Calculated properties

* D03 Ta3W in Fm-3m: r2SCAN net moment 0.00 μB/formula unit